Computed values

compound  symmetry  method  remark  result
Na3MnGa3O8  R-3m  r2SCAN+U  -  paramagnetic Curie–Weiss temperature -11 K
K3MnIn3Br8  R-3m  r2SCAN+U+rVV10  -  paramagnetic Curie–Weiss temperature -1.6 K
K2CoI4  P21/m  r2SCAN+U+rVV10  -  paramagnetic Curie–Weiss temperature -11 K
CaCoF6  R-3  r2SCAN+U  -  paramagnetic Curie–Weiss temperature -0.61 K
MoFeGa  P-62m  r2SCAN meta-GGA  -  paramagnetic Curie–Weiss temperature -1350 K
Zr3Co2  C2/m  r2SCAN meta-GGA  -  paramagnetic Curie–Weiss temperature 131 K
Sr2CoZnN  P4/mmm  r2SCAN meta-GGA  -  paramagnetic Curie–Weiss temperature -772 K; spin wave (SW) bandwidth WSW 556 meV
AgSb2O6  C2/m  r2SCAN meta-GGA  -  paramagnetic Curie–Weiss temperature -125 K
C11b FeAl2  -  r2SCAN meta-GGA  The state that began with all its spins parallel has lost its moments, and lies 18 meV per spin above this order in r2SCAN, which is far less than parallel spins do in the model. So its spins don't follow the model, and none of these values can be relied on  paramagnetic Curie–Weiss temperature -1450 K
CrSnAsO6  P42nm  r2SCAN+U  -  paramagnetic Curie–Weiss temperature -1.6 K
NbFeCoZn  F-43m  r2SCAN meta-GGA  -  paramagnetic Curie–Weiss temperature -562 K
CrMoS4  P-6m2  r2SCAN meta-GGA  -  paramagnetic Curie–Weiss temperature -1200 K